DFT results

Calculations on BaNi$_{2}$Sn$_{2}$ (P4/nmm, no. 129) with r2SCAN yield a surface energy for the energetically favored orientation and termination of 0.42 J/m² and a work function of the most stable termination of the lowest-energy surface of 1.80 eV.